formula	symmetry	system	experimental value	functional	linear specific heat coefficient γ [mJ/(mol K²)]
LaNiSn2	Cmcm	-0.8% biaxial strain in the (001) plane	-	PBEsol+DMFT	5.112
Sc4PdPtAl2	Pmm2	-	-	PBEsol+DMFT	15.664
TiMn2Fe5	I4/mmm	-	-	PBEsol+DMFT	64.680
Cr8Pt	I4/mmm	on the lattice of V8Pt	-	PBEsol+DMFT	40.140
Ta2CrFe	Fm-3m	-	-	PBEsol+DMFT	5.324
Y6MoSb2	P-62m	(10-10) surface plane, 14.0 Å film	-	PBEsol+DMFT	16.830
Co2Ni2Cu3	Imm2	-1.5% uniaxial strain along [001]	-	PBEsol+DMFT	120.19
TiAuZnGa	P-1	-	-	PBEsol+DMFT	5.840
Pd2Ni	I4/mmm	+1% uniaxial strain along [001]	-	PBEsol+DMFT	32.43
HfRuSi	P-62m	-	-	PBEsol+DMFT	3.171
CoPt2Pd2	I4mm	-	-	PBEsol+DMFT	75.50
Co3GaC	Pm-3m	-	-	PBEsol+DMFT	8.815
γ-MoC	P-6m2	-	MoC (phase not stated): Sommerfeld coefficient 4.4 mJ/(mol K²) (nearly stoichiometric, composition closest to 1:1)	PBEsol+DMFT	1.028
FeTi2Ga2	P4/mbm	+1.5% biaxial strain in the (001) plane	-	PBEsol+DMFT	20.520
Fe5B2Si	I4/mcm	+0.8% uniaxial strain along [100]	-	PBEsol+DMFT	94.88
Mn4Al	I4/m	-	-	PBEsol+DMFT	28.195